Simulation summary

compound & symmetry & theory & result \\
\hline
HfLuBa$_2$HO$_5$ & Pma2, orthorhombic & r²SCAN & conventional cell volume 303.6 Å³; number of formula units Z 2; volume per atom 15.18 Å³ \\
CdPSeS2 & C2/m & rVV10 & unit cell volume 481.8 Å³; number of atoms in the cell 20 \\
Zn$_2$GeSiN$_4$ & P2$_1$, monoclinic & r²SCAN & volume of the conventional unit cell 173.3 Å³; number of formula units Z 2; volume per atom 10.83 Å³ \\
VZrNbN$_3$ & Fmm2, orthorhombic & MACE-MPA-0 (machine-learned potential) & cell volume 262.1 Å³; number of formula units Z 4 \\
GeC$_3$Si$_{12}$ & Pm, monoclinic & PET-OMAD-S (machine-learned potential) & cell volume V 256.7 Å³; number of formula units Z 1 \\
CsCl-type RuTa & - & GGA-PBEsol & unit-cell volume (2 atoms) 30.96 Å³ \\
ordered In$_{0.5}$Al$_{0.5}$Ge & P4/mmm, tetragonal & r²SCAN & unit cell volume (4 atoms) 82.61 Å³ \\
RuTaS$_4$ & Pmn2$_1$, orthorhombic & r2SCAN+rVV10 & volume of the conventional unit cell 454.1 Å³; number of atoms in the cell 24; volume per atom 18.92 Å³ \\
Bi$_2$In$_2$Mg & Cm, monoclinic & r2SCAN+rVV10 & volume of the conventional unit cell (Z = 2) 303.4 Å³ \\
cadmium iodide & P4$_2$/nmc, tetragonal & PBEsol+D3(BJ) & volume of the conventional unit cell 222.4 Å³; number of atoms in the cell 6 \\
Ni$_3$ZrSi$_2$ & C2/m, monoclinic & r²SCAN & volume of the unit cell 467.3 Å³; number of formula units Z 6 \\
CrMo$_2$Zr$_2$C$_5$ & R3m, rhombohedral & GGA-PBEsol & unit cell volume (hexagonal axes, 30 atoms) 321.1 Å³ \\
Ru$_2$TaTi & Fm$\bar{3}$m, cubic & r²SCAN & unit cell volume (Z = 4) 242.3 Å³ \\
In$_2$GeTe & I$\bar{4}$2d, tetragonal & r2SCAN+rVV10 & cell volume (16 atoms) 515.4 Å³ \\
CdZn$_2$Te$_3$ & Cmc2$_1$, orthorhombic & CHGNet 0.3.0 (machine-learned potential) & unit cell volume 760.2 Å³; number of atoms in the cell 24; volume per atom 31.68 Å³ \\
HfTi3N4 & P4/mmm & SevenNet-l3i5 (machine-learned potential) & volume of the unit cell (8 atoms) 81.79 Å³ \\